r2SCAN+rVV10 gives MoTe$_{2}$ (001) [P2$_{1}$/m]/TiSi$_{2}$ (111) [Fddd] a work of separation per unit area of 0.411 J m-2, a shortest interfacial contact distance of 2.89 Å and a contact potential difference of 0.144 eV. r2SCAN+rVV10 gives Th$_{2}$NaRb$_{3}$S$_{6}$ (space group C2/m) a m$_{e}$* (5° from [100]) of 0.85 m0, a m$_{e}$* along b of 0.93 m0 and an electron effective mass in a direction tilted 5 degrees from the perpendicular to the ab plane of 1.0 m0. PBEsol gives IrRuY (space group Imma) a min. optical phonon freq. at Γ (imag. as negative) of 76.59 1/cm. r2SCAN predicts that RuMg$_{2}$Er$_{2}$ (space group I4/mmm) has a Drude plasma frequency in the a direction of 4.5 eV and a plasma frequency ω$_{p}$ along c of 5.2 eV. r2SCAN predicts that biphosphammite (NH$_{6}$PO$_{4}$) has an average QTAIM atomic volume of N of 16.7 Å³, an average QTAIM atomic volume of H of 2.1 Å³, an average QTAIM atomic volume of P of 2.9 Å³ and an average QTAIM atomic volume of O of 17.4 Å³. HSE06 predicts that a glaserite-type Mo$_{2}$NaCs$_{3}$O$_{8}$(01$\bar{1}$1) slab (half a layer of Cs termination above O, from the bulk band edges) has a valence band maximum below the vacuum level of 6.31 eV. r2SCAN+rVV10 gives RbGaZrBr6 (space group P-31c) a number of electrons in occupied 4p states per Br atom of 5.4 and an occupied Br 4p band centre relative to the VBM of -2.28 eV. r2SCAN predicts that BaYCuO3 (space group Cmcm) has an average QTAIM atomic volume of Ba of 26.0 Å³, an average QTAIM atomic volume of Y of 12.8 Å³, an average QTAIM atomic volume of Cu of 15.7 Å³ and an average QTAIM atomic volume of O of 15.9 Å³. r2SCAN+rVV10 predicts that AlGaCu$_{2}$Te$_{4}$ (space group I$\bar{4}$2m) has an ω$_{max}$ of 333 1/cm, a highest LO phonon frequency at Γ of 333 1/cm, an arithmetic mean of the phonon frequencies of 147 1/cm, a Debye temperature from the mean phonon frequency of 282 K, a largest phonon band gap of 77 1/cm and a zero-point energy of 27.3 meV atom⁻¹. r2SCAN gives Sn2C (space group P-6m2) (no spin) a formation energy from the elements of 0.10 eV atom⁻¹. r2SCAN+rVV10 gives C18H13BF2N2O3 (space group P-1) an average volume per atom of 9.4 Å3/atom. r2SCAN gives Be$_{7}$Si$_{2}$O$_{11}$ (space group C222) a formation energy from the elements of -2.90 eV atom⁻¹. r2SCAN predicts that a Zr$_{3}$C$_{2}$N(10$\bar{1}$1) slab (space group P$\bar{3}$m1) (half a layer of Zr termination above C, Zr and N) has an out-of-plane displacement of outer zirconium atoms (positive away from the slab centre) of -0.05 Å. r2SCAN predicts that Pt$_{3}$Sr$_{2}$Si$_{5}$ (space group Ibam) has a R(450 nm) of 42 %, a R(550 nm) of 46 %, a R(633 nm) of 50 % and a R(650 nm) of 51 %. r2SCAN+rVV10 shifted to the HSE06 gap predicts that C8H10N2O4 (space group P-1) has a zero-frequency electronic refractive index of 1.71, an ε$_{∞}$ of 2.93, a real part of the complex refractive index at 589 nm of 1.74, a static electronic birefringence of 0.332, an optical birefringence at 589 nm of 0.362 and an Abbe no. of 31. HSE06 with spin-orbit coupling where it matters, at 300 K gives Ga$_{2}$BiS$_{4}$ (space group P4/nnc) a m*$_{DOS}$,h (HSE06) of 3.79 m0. PBEsol gives Ni$_{5}$Ge$_{3}$ (space group C2/c) a resistivity temperature coefficient α at 300 K of 0.36 % per K, a resistivity ρ at T = 77 K of 6.1 μΩ·cm, a 300 K resistivity of a 8 nm line along the most conductive of the three axes of 46 μΩ·cm, a 300 K current-weighted mean free path of conduction electrons of 4.2 nm, a Drude scattering time τ at 300 K of 11 fs and an electronic heat conductivity λ$_{e}$ at 300 K by the Wiedemann–Franz–Lorenz law of 21 W m-1 K-1. r2SCAN+SOC gives In$_{8}$Ag$_{3}$Au (space group Pm$\bar{3}$m) a computed bandgap energy of 0.00 eV. HSE06 predicts that diffusion of interstitial antimony in rutile TiO$_{2}$ (q=+5) (remark: r2SCAN's barrier changed by -0.58 eV from the smaller supercell to the larger, so it may not be converged in the cell's size) has a migration energy for two-dimensional diffusion in the (0 0 1) plane of 1.55 eV. r2SCAN gives Sr$_{3}$TeO$_{4}$Br$_{2}$ (space group Amm2) a convex hull distance ΔE$_{hull}$ of 0.0 meV atom⁻¹, an E$_{coh}$ per atom of 4.62 eV atom⁻¹, a calculated density of 4.75 g/cm^3 and a spin-orbit-corrected formation energy per atom of -2.445 eV atom⁻¹. r2SCAN predicts that RuSc$_{2}$Y (space group P4/mmm) has a perceptual lightness L* of 76, an a* of 0.00, a CIELAB b* of 2 and a metric chroma C*$_{ab}$ of 2. r2SCAN predicts that ZnCeCs$_{2}$O$_{4}$ (space group I$\bar{4}$) has a principal EFG component V$_{zz}$ at the Ce site of 12.5 ×10²¹ V/m², an electric field gradient asymmetry η at the cerium nucleus of 0.00, a principal EFG component V$_{zz}$ at the Zn site of 2.73 ×10²¹ V/m², an electric field gradient asymmetry η at the zinc nucleus of 0.00, an absolute value of eQV_zz/h at the zinc nucleus of 8.05 MHz and a max. NQR freq. (Zn) of 2.42 MHz. r2SCAN+rVV10 predicts that PtLa$_{6}$Se$_{2}$S$_{3}$ (space group C2/m) has a Drude plasma energy ħΩ_p of 2.26 eV, a √⟨v_F²⟩ of 3.36 ×10⁵ m/s, a ρ$_{0}$ × λ of 35.3 ×10⁻¹⁶ Ω m², a lowest free-carrier plasma energy of 1.50 eV, a largest intraband plasma frequency of 2.67 eV and a ρλ along the most favorable axis of 27.8 ×10⁻¹⁶ Ω m². r2SCAN+rVV10 gives C$_{11}$H$_{11}$Cl$_{2}$N$_{3}$O$_{3}$ (space group P$\bar{1}$) a number of electrons in occupied 2p states per C atom of 2.5, an occupied C 2p band centre relative to the VBM of -5.70 eV, a number of electrons in occupied 1s states per H atom of 0.6, an occupied H 1s band centre relative to the VBM of -5.88 eV, a number of electrons in occupied 2p states per O atom of 4.6 and an occupied O 2p band centre relative to the VBM of -3.41 eV.